Simulation summary

Formula, Space group, System, Functional, Remark, Result
tetragonal Al2 Se1 Si1, "I-42d, tetragonal", free carriers (electrons), HSE06+SOC, -, thermopower at room temperature for a doping level of 1e+18 cm⁻³ -436 μV K⁻¹; thermopower at room temperature for a doping level of 1e+19 cm⁻³ -246 μV K⁻¹; thermopower at room temperature for a doping level of 1e+20 cm⁻³ -100 μV K⁻¹; thermopower at room temperature for a doping level of 1e+21 cm⁻³ -27 μV K⁻¹
a-ZrHfTiTaOx (Zr:Hf:Ti:Ta = 42:25:25:8), -, -, r²SCAN+rVV10, a learned potential made the glass, "c_v (harmonic, 100 K) 0.154 J g⁻¹ K⁻¹; c_v (harmonic, 150 K) 0.241 J g⁻¹ K⁻¹; c_v (harmonic, 200 K) 0.309 J g⁻¹ K⁻¹; c_v (harmonic, 250 K) 0.360 J g⁻¹ K⁻¹; c_v (harmonic, 300 K) 0.398 J g⁻¹ K⁻¹; c_v (harmonic, 400 K) 0.446 J g⁻¹ K⁻¹"
hexagonal Mn3 W4, "P6/mmm, hexagonal", -, r2SCAN meta-GGA, -, reflectivity (450 nm) 56 %; reflectivity (550 nm) 59 %; reflectivity (633 nm) 60 %; reflectivity (650 nm) 61 %
NaAg2GeF8, P2/m, -, r²SCAN+rVV10, -, T_CW 322 K
Dy(H2PO2)3, C2/m, "H vacancy, site 8j at 0.24 0.19 0.87, in equilibrium with the phases into which the crystal would decompose", r²SCAN+rVV10 with HSE06 band edges, "By its imaginary polar vibration the perfect crystal would distort at 0 K, and these numbers are for the undistorted form", formation energy for E_F in the middle of the band gap 1.40 eV
rhombohedral Cs1 S2 Tm1, "R-3m, rhombohedral", S-site vacancy (VS), HSE06 hybrid DFT, further charges may be stable; 4f levels left out, E(+2/+1) - E_VBM 1.99 eV; E_CBM - E(+2/+1) 1.01 eV; E(+1/0) - E_VBM 2.90 eV; E_CBM - E(+1/0) 0.10 eV
tetragonal Ca1 Pd1 Rh1 Y1, "P4mm, tetragonal", -, r2SCAN meta-GGA, -, calculated energy gap 0.00 eV
hexagonal Cu2 Si1, "P-62m, hexagonal", -, vdW-DF-cx, -, formation enthalpy -0.04 eV atom⁻¹